Computed values

formula; space group; method; result
hexagonal Y₂O₃; P-3m1, #164; BEEF-vdW; "cell volume 69.55 Å³; number of atoms in the cell 5"
SrAu₃Ge; P4/nmm, #129; r2SCAN; cell volume (Z = 2) 221.4 Å³